Simulation summary

Calculations on ErCrO4 [I41/a] with r²SCAN+U yield a Néel temperature excluding 4f moments of 7.5 K, a mean-field ordering temperature excluding 4f moments of 10 K, a θ_CW without 4f moments of 4.8 K, an energy width of the spin-wave spectrum of 11 meV, a maximum spin-wave velocity of 1.2 km/s and a spin-wave velocity along the slowest direction of 0.96 km/s.
With DFT (r2SCAN), we obtain for Sr2Pb2ErCu3O8 [P4/mmm] a Néel temperature excluding 4f moments of 236 K, a mean-field ordering temperature excluding 4f moments of 398 K, a θ_CW without 4f moments of -331 K, an energy width of the spin-wave spectrum of 468 meV and a maximum spin-wave velocity of 150 km/s.